{"formula": "Mg6NbO8", "sg": "Cmme", "xc": "HSE06", "calculated least direct gap [eV]": 1.60}
{"formula": "Sr4CaO5", "sg": "I4/m", "xc": "HSE06", "calculated least direct gap [eV]": 4.98}
{"formula": "LiAgNpCl6", "sg": "P-31c", "xc": "HSE06", "calculated least direct gap [eV]": 3.08}
{"formula": "GaCrF5", "sg": "Immm", "xc": "HSE06", "calculated least direct gap [eV]": 3.66}